- Ge₂HfTiO₆ [Pmm2]: MACE-MPA-0 (machine-learned potential) unit cell volume 135.6 Å³, number of atoms in the cell 10
- Y6GeV5O24 [I-4m2]: r2SCAN+U unit cell volume 961.9 Å³, number of formula units Z 2
- MgIn₅ [Cmmm]: DFT (r2SCAN) unit cell volume (12 atoms) 299.6 Å³
- CZTS [I4̄2m]: hybrid DFT (HSE06) volume of the unit cell 323.0 Å³, number of formula units Z 2
- TaPt₂Al [P4/mmm]: r2SCAN+rVV10 unit cell volume 60.34 Å³, number of formula units Z 1
- Fe₃Pd₅ [Pmm2]: DFT (PBE) unit cell volume 114.6 Å³, number of atoms in the cell 8
- Be2ZnCdSTe3 [C2]: MACE-MPA-0 (machine-learned potential) unit cell volume 809.1 Å³, number of atoms in the cell 32
- BaSe₂S [P4̄2₁m]: DFT (r2SCAN) volume of the unit cell (Z = 2) 225.2 Å³
- Ba₂Ca(BO₃)₂ [C2/m]: DFT (r2SCAN) unit-cell volume (22 atoms) 304.5 Å³, volume per atom 13.84 Å³
- Y₂Sc₂InN₅ [I4/mmm]: DFT (PBE) cell volume 264.5 Å³, number of formula units Z 2
- AgCuAl₂Te₄ [I4̄2m]: DFT (LDA) cell volume V 446.0 Å³, number of formula units Z 2, volume per atom 27.87 Å³
- strontium zirconate [Imma]: DFT (PBEsol) unit cell volume (Z = 4) 273.5 Å³